DFT results

Compound	Symmetry	Theory	Result
RbBC7	P-6m2	r²SCAN	unit cell volume (9 atoms) 124.9 Å³
PuAs	Fm-3m	LDA	unit cell volume 185.5 Å³; number of formula units Z 4